r2SCAN+rVV10 predicts that Al$_{2}$SnTe (I$\bar{4}$2d, tetragonal) (absolute temperature 300 K) has a median free path (heat carriers) of 250 nm, a median speed (heat carriers) of 2.3 km/s and a median lifetime (heat carriers) of 100 ps. r2SCAN+SOC predicts that Cs$_{2}$Au$_{2}$ZrTe$_{4}$ (C222, orthorhombic) has a valence spin splitting of 10 meV, a valence spin splitting coefficient α of 0.28 eV Å, a conduction spin splitting of 18 meV and a conduction spin splitting coefficient α of 0.47 eV Å. GGA-PBEsol gives the $\mathrm{Ga_{Pd}}^{0}$ defect (site 5 of 5) in VPd$_{14}$Ga (P4/mmm, tetragonal) (32-atom supercell, elemental reference states) a formation energy of -1.7 eV. MACE-MPA-0 (machine-learned potential) gives CsK$_{2}$AsO$_{4}$ (I$\bar{4}$2m, tetragonal) (-1% strain applied along the [110] axis) a volume of 21 Å³ per atom. r2SCAN+U predicts that Magnéli phase V$_{9}$O$_{17}$ has a bulk over shear modulus of 2.03, a longitudinal sound speed of 8.73 km/s, a transverse sound speed of 4.76 km/s, a mean sound speed of 5.30 km/s, a Debye temperature of 732 K and a minimum lattice thermal conductivity of 2.2 W/(m K). HSE gives C on O's site in monoclinic ZrO2 (P21/c) (remark: C_O(+6) may not be converged; shallow levels aren't counted) a highest stable charge of 6 e. r²SCAN gives LiBiP$_{2}$O$_{7}$ (P2$_{1}$, monoclinic) a field gradient Vzz (Li) of -0.113 ×10²¹ V/m², a field gradient's asymmetry (Li) of 0.75, a quadrupole coupling size (Li) of 0.109 MHz, a highest NQR line (Li) of 0.059 MHz, a field gradient Vzz (Bi) of -19.8 ×10²¹ V/m² and a field gradient's asymmetry (Bi) of 0.51. HSE06+SOC gives holes in the valence band of Ag$_{2}$BeSiSe$_{4}$ (I$\bar{4}$, tetragonal) a Seebeck coefficient at 300 K (doping 1e+18 per cm³) of 544 μV/K, a Seebeck coefficient at 300 K (doping 1e+19 per cm³) of 357 μV/K, a Seebeck coefficient at 300 K (doping 1e+20 per cm³) of 220 μV/K and a Seebeck coefficient at 300 K (doping 1e+21 per cm³) of 102 μV/K. HSE gives Hf3RhNi2Al3 (P-62m) a density of states within about 0.2 eV of the Fermi level of 0.399 states/eV per atom. r2SCAN with HSE06's shift predicts that amorphous Ag14Ga6Se80 (remark: a learned potential made the glass) has a refractive index at 1550 nm of 3.438. r²SCAN gives EuGeTeO6 (P312) a sizes of spin moments (with spin-orbit coupling, Eu) of 6.58 μB. r2SCAN+U gives MgTiF5 (C2/c) a field gradient Vzz (Mg) of -1.44 ×10²¹ V/m², a field gradient's asymmetry (Mg) of 0.75, a quadrupole coupling size (Mg) of 6.95 MHz, a highest NQR line (Mg) of 1.92 MHz, a field gradient Vzz (Ti) of -4.66 ×10²¹ V/m² and a field gradient's asymmetry (Ti) of 0.82.